{"formula": "monoclinic CuHgAlCl6", "sg": "C2", "xc": "r²SCAN+D4", "density [g/cm3]": 3.65, "decomposition energy (negative if stable) [meV/atom]": 46}
{"formula": "tetragonal CsHS", "sg": "I4/m", "xc": "HSE", "theoretical E_g^dir [eV]": 4.56}
{"formula": "hexagonal BN", "sg": "P-6m2", "case": "+1.5% biaxial strain in the (0001) plane", "xc": "PBEsol on HSE06 bands + SOC", "one-third of the trace of the electron mobility tensor at 300 K [cm²/(V s)]": 31.30, "electron mobility at 300 K averaged over directions in the strained plane [cm²/(V s)]": 44.91, "electron mobility μ_e normal to the strain plane at 300 K [cm²/(V s)]": 4.095, "orientation-averaged mobility of holes at 300 K [cm²/(V s)]": 69.72, "μ_h (strain-plane average, 300 K) [cm²/(V s)]": 100.7, "μ_h,⊥ (⊥ to strained plane, T = 300 K) [cm²/(V s)]": 7.861, "experiment": "unstrained BN (cubic, F-43m): electron mobility = 200 cm²/(V s) (300 K), hole mobility = 500 cm²/(V s) (300 K)"}
{"formula": "monoclinic YB3O6", "sg": "C2/c", "xc": "r²SCAN+rVV10", "frequency of the most intense infrared-active mode [cm⁻¹]": 1442, "maximum IR mode intensity [km/mol per formula unit]": 2304, "volume-normalised total infrared band strength [km/mol per Å³]": 105.21, "IR intensity ratio I_max/ΣI [%]": 23, "ω_max(Γ) without LO-TO splitting [cm⁻¹]": 1465}
{"formula": "triclinic ordered K0.5Li0.5PS3", "sg": "P1", "xc": "HSE", "theoretical E_g [eV]": 3.57}
{"formula": "monoclinic PtP2I2", "sg": "P21/c", "xc": "r²SCAN+rVV10", "lowest zone-centre optical mode frequency [cm⁻¹]": 41, "highest zone-centre vibrational frequency including the LO shift [cm⁻¹]": 498}
{"formula": "D022 TaAl3", "case": "at 6 GPa", "xc": "GGA-PBEsol", "relative volume change [%]": -3.912}
{"formula": "monoclinic Li4SiO4", "sg": "Cm", "xc": "r²SCAN", "average volume per atom [Å³ per atom]": 9.1}
{"formula": "rhombohedral ordered GeTe0.75Se0.25", "sg": "R3m", "xc": "r²SCAN+rVV10", "theoretical E_g^dir [eV]": 0.33}
{"formula": "CaZn2O3", "sg": "I4/mmm", "xc": "SCAN", "remark": "doubtful: it includes the strain energy of another functional's geometry", "E_f [eV/atom]": -2.05}
{"formula": "RaGa2O4", "sg": "I-4", "xc": "r²SCAN", "density [g/cm3]": 5.87, "E_coh [eV/atom]": 4.99}
{"formula": "trigonal Ca3ZnMn2N4", "sg": "P3m1", "xc": "r²SCAN+rVV10", "density [g/cm3]": 4.25, "E_coh [eV/atom]": 4.21, "DOS at the Fermi level [per eV per atom]": 0.063}